First-principles data

Li2NpO3 (Cmmm)
functional: r²SCAN shifted to the HSE06 gap
refractive index at long wavelengths: 1.97
electronic permittivity: 3.86
refractive index at 589 nm: 2.05
birefringence at long wavelengths: 0.356
birefringence at 589 nm: 0.488
Abbe number: 11

O24P6SnTi4 (R-3)
functional: r²SCAN shifted to the HSE06 gap
refractive index at long wavelengths: 1.89
electronic permittivity: 3.57
refractive index at 589 nm: 1.95
birefringence at long wavelengths: 0.046
birefringence at 589 nm: 0.056
Abbe number: 19

Cs2SbTl (P21/m)
functional: r²SCAN+rVV10 shifted to the HSE06 gap
refractive index at long wavelengths: 2.90
electronic permittivity: 8.39
refractive index at 589 nm: 3.11
birefringence at long wavelengths: 1.008
birefringence at 589 nm: 1.214
onset of direct absorption at 1 per μm: 0.89 eV

KNaO5SmTa (P4/nmm)
functional: r²SCAN shifted to the HSE06 gap
refractive index at long wavelengths: 1.83
electronic permittivity: 3.34
refractive index at 589 nm: 1.85
birefringence at long wavelengths: 0.008
birefringence at 589 nm: 0.010
Abbe number: 44